DFT results

La4PTeS2 (space group P2/m) by r2SCAN+rVV10 -> maximum ρλ over the transport axes 35.3 ×10⁻¹⁶ Ω m²
rhombohedral Cu3NbSe3S (space group R3m), holes by HSE06 + spin-orbit coupling -> peak τ-scaled power factor σS²/τ at room temperature 12 ×10¹⁰ W/(m K² s), peak τ-scaled power factor σS²/τ at 600 K 34 ×10¹⁰ W/(m K² s), peak τ-scaled power factor σS²/τ at 900 K 51 ×10¹⁰ W/(m K² s)
WO2(SeO3) (space group Cc) by r²SCAN -> ΔEf -1.58 eV per atom
orthorhombic intermetallic La3Ru2Ga9 (space group Immm) by r²SCAN -> unscreened plasma frequency 1.83 eV, RMS Fermi velocity 3.22 ×10⁵ m/s, ρ0 × λ 54.2 ×10⁻¹⁶ Ω m², lowest Drude plasma frequency 1.63 eV, largest principal plasma frequency 2.15 eV, ρλ product along the best axis 44.5 ×10⁻¹⁶ Ω m²
KLiPbF6 (space group P-31c) by r²SCAN -> ΔEf -2.61 eV per atom
cubic intermetallic La4CuGa12 (space group Im-3m) by r²SCAN (remark: metallic, and in good metals electrons carry most of the heat) -> B/G ratio 1.64, speed of longitudinal sound waves 4.34 km s⁻¹, transverse wave speed cT 2.52 km s⁻¹, mean acoustic wave velocity 2.80 km s⁻¹, ΘD 303 K, minimum phonon thermal conductivity 0.69 W m⁻¹ K⁻¹
hexagonal intermetallic YAgGa (space group P-62m) by r²SCAN -> unscreened plasma frequency 3.83 eV, RMS Fermi velocity 4.63 ×10⁵ m/s, ρ0 × λ 16.5 ×10⁻¹⁶ Ω m², lowest Drude plasma frequency 3.07 eV, largest principal plasma frequency 5.01 eV, ρλ product along the best axis 10.2 ×10⁻¹⁶ Ω m²
tetragonal intermetallic NbNi9Ga2 (space group P4/mmm) by r²SCAN -> N_4d(EF) of Nb in states/(eV·Nb atom) 0.17, N_3d(EF) of Ni in states/(eV·Ni atom) 0.58, N_4s(EF) of Ga in states/(eV·Ga atom) 0.025, N_4p(EF) of Ga in states/(eV·Ga atom) 0.089
BaCuAl2 (space group R3m) by r²SCAN -> first-neighbor distance r(Cu–Al) 2.50 Å, first-neighbor distance r(Ba–Cu) 3.33 Å
tetragonal Cs2TlCl5 (cesium thallium chloride) (space group I4mm), (100) surface plane, 15.4 Å film by LDA -> surface electron affinity (EA) 4.74 eV
monoclinic BiVO3F (space group P21/c) by r2SCAN+U -> energy above the convex hull 3 meV/atom, ρ_calc 6.56 g/cm³, formation energy per atom including spin-orbit coupling -2.166 eV per atom
Ag5Zn (space group R32) by r²SCAN -> compression modulus 104 GPa
hexagonal Ba3TiIr2O9 (barium titanium iridium oxide) (space group P63/mmc) by r²SCAN -> magnetic moment at the Ti site -0.04 μ_B, magnetic moment at the Ir site 0.48 μ_B
trigonal SrMnSbO6 (space group P312) by r2SCAN+U -> compression modulus 102 GPa
monoclinic TlLa2NbMo2O12 (space group C2/c), temperature: 300 by Boltzmann equation in PET-MAD, on a structure that the potential relaxed and DFT didn't -> average κL at room temperature (MLIP, BTE) 1.47 W m⁻¹ K⁻¹, highest principal lattice thermal conductivity at room temperature from the Peierls–Boltzmann equation with a machine-learned force field 1.72 W m⁻¹ K⁻¹, lowest principal lattice thermal conductivity (LTC) at room temperature from a phonon BTE calculation with a machine learning potential (MLP) 1.33 W m⁻¹ K⁻¹, ratio of κL along the most conductive direction to that along the least conductive at room temperature (Boltzmann transport, ML interatomic potential) 1.29, κL,avg (300 K, isotopically pure, BTE, MLIP) 1.48 W m⁻¹ K⁻¹, MLIP-predicted mean relative line width of the phonon modes at room temperature from the Peierls-Boltzmann equation 2.95 %
monoclinic intermetallic Sr3In2Sn2 (space group C2/m) by r²SCAN -> imaginary part of the interband dielectric function at 3 eV 13, imaginary part of the interband dielectric function at 5 eV 5.3
monoclinic Ba3AsS (space group P21/m) by r2SCAN+rVV10 -> ⟨q_Bader⟩(Ba) 1.14 e, ⟨q_Bader⟩(As) -1.93 e, ⟨q_Bader⟩(S) -1.50 e
monoclinic Na3Tb2ScTe6 (sodium terbium scandium telluride) (space group C2/m) by HSE06 (remark: 4f levels left out) -> computed electronic band gap 1.63 eV
tetragonal CaMn2F6 (calcium manganese fluoride) (space group P42/mnm) by r2SCAN+U -> per-axis rms displacement of Ca atoms from equilibrium at 0 K 0.050 Å, per-axis rms displacement of Mn atoms from equilibrium at 0 K 0.046 Å, per-axis rms displacement of F atoms from equilibrium at 0 K 0.069 Å
hexagonal ZnO(0001)A/hexagonal WSe2(0001) heterojunction by r2SCAN+rVV10 with HSE06 band edges -> ΔEv (ZnO relative to WSe2) -0.59 eV, ΔEc (ZnO relative to WSe2) 0.52 eV
HfTi2Cu4Si4 (space group Imm2) by r²SCAN -> maximum first-shell Cu–neighbour separation r_max 2.471 Å
rhombohedral ordered CdBe2S2.5Se0.5 (space group R3m) by LDA+U -> harmonic mean of the directional hole effective masses 0.697 m_e
monoclinic Cu3AsSe3S (space group Cm), at 300 K by r²SCAN -> 50% quantile of the κL-weighted phonon frequency distribution 33 1/cm, 90% quantile of the κL-weighted phonon frequency distribution 77 1/cm
tetragonal BeZnTe2 (beryllium zinc telluride) (space group P-4m2), -0.8% uniaxial strain along [110] by r²SCAN -> mean atomic volume 25.5 A^3/atom